Within r2SCAN + spin-orbit coupling, HfTi4In5 in P4/mmm is found to have a local orbital moment on Hf for spin quantisation along the a axis of -0.002 μB.
eta-W3Co3C was studied in r2SCAN + spin-orbit coupling, where its local orbital moment on W for spin quantisation along the a axis equals -0.029 μB.